With GGA-PBEsol, we obtain for LaCeNiCu2 (Cmcm) a volume of the unit cell of 394.4 Å³ and a number of formula units Z of 4.